| compound | symmetry | functional | result |
|---|---|---|---|
| GdSnAl3 | I4mm | HSE03 | volume of the conventional unit cell (10 atoms) 219.6 Å³ |
| orthorhombic ZrTaN3 | #62 | DFT-r2SCAN | volume of the unit cell (20 atoms) 230.6 Å³ |
| orthorhombic Sc3Hf4Zr4 | #71 | PET-OMat-S (machine-learned potential) | unit-cell volume 509.0 Å³; number of formula units Z 2 |
| orthorhombic HfSnO4 | #65 | MACE-MPA-0 (machine-learned potential) | unit-cell volume (Z = 2) 152.3 Å³; volume per atom 12.69 Å³ |
| monoclinic InTaS2Se2 | #6 | PBE+D3(BJ) | unit cell volume 140.6 Å³; number of formula units Z 1 |
| hexagonal BaGaGe | #187 | DFT-HSE06 | conventional cell volume (3 atoms) 83.60 Å³; volume per atom 27.87 Å³ |
| monoclinic Y6InAlN8 | #12 | DFT-r2SCAN | cell volume V 435.1 Å³; number of formula units Z 2; volume per atom 13.60 Å³ |
| hexagonal AuGaGe | #186 | DFT-r2SCAN | conventional cell volume (6 atoms) 125.6 Å³ |
| monoclinic Fe(OH)Cl | #7 | r2SCAN+rVV10 | cell volume V 101.3 Å³; number of formula units Z 2 |
| orthorhombic Sr4CuO5 | #63 | DFT-r2SCAN | cell volume (Z = 4) 643.2 Å³ |
| Cu2Sb-type manganese aluminum germanide | #129 | DFT-r2SCAN | conventional cell volume 89.04 Å³; number of atoms in the cell 6 |
| W4Ti3 | I4mm | MACE-MPA-0 (machine-learned potential) | cell volume V (14 atoms) 228.6 Å³ |
| monoclinic lanthanum nickel manganite | - | r2SCAN+U | unit-cell volume 233.6 Å³; number of atoms in the cell 20; volume per atom 11.68 Å³ |
| HfV2O6 | Pmn21 | r2SCAN+U | cell volume 193.0 Å³; number of atoms in the cell 18 |
| orthorhombic BaLaCuTeSe2 | #63 | r2SCAN+rVV10 | cell volume 728.2 Å³; number of formula units Z 4; volume per atom 30.34 Å³ |
| monoclinic In2GaAlO6 | #8 | SevenNet-0 (machine-learned potential) | unit cell volume 234.6 Å³; number of formula units Z 2; volume per atom 11.73 Å³ |